When TiCoCuAl (P4mm) is calculated with DFT-PBEsol, the energy of formation is -0.37 eV/atom.

We ran r2SCAN+rVV10 on PbSnS2 (P21) and found that its energy of formation is -0.58 eV/atom.

When Ge2H3I2Cl (P1) is calculated with rev-vdW-DF2, the energy of formation is -0.20 eV/atom.

When MnNiP (P4/nmm) is calculated with DFT-r2SCAN, the energy of formation is -0.62 eV/atom.

When NaAlS2 (C2) is calculated with r2SCANh, the energy of formation is -1.39 eV/atom.

We ran DFT-r2SCAN on CaThF6 (P21/m) and found that its energy of formation is -4.39 eV/atom.

We ran DFT-PBE on GdBe2 (Fd-3m) and found that its energy of formation is 0.11 eV/atom.

We ran DFT (LDA) on a sheet of WMo2S3Se3 (Cm) (1 layer) (remark: doubtful: it includes the strain energy of another functional's geometry) and found that its energy of formation is -0.85 eV/atom.

We ran r2SCAN+U on CrWF6 (R3) and found that its energy of formation is -2.67 eV/atom.

When FeV2O4 (Fd-3m) is calculated with DFT-r2SCAN, the energy of formation is -2.31 eV/atom.

When NaLi2FeF6 (R3) is calculated with r2SCAN+U, the energy of formation is -2.94 eV/atom.

When LiTlCl4 (C2/m) is calculated with r2SCAN+rVV10, the energy of formation is -1.33 eV/atom.